Simulation summary

Gd3CoNi intermetallic (C2/m) was studied in r²SCAN, where its nearest neighbours (Co–Ni) equals 2.51 Å, its nearest neighbours (Gd–Co) equals 2.80 Å and its nearest neighbours (Gd–Ni) equals 2.82 Å. Within r2SCAN+rVV10, AgSbTeSe (Cm) is found to have a nearest neighbours (Sb–Se) of 2.51 Å, a nearest neighbours (Ag–Se) of 2.70 Å and a nearest neighbours (Ag–Te) of 2.82 Å.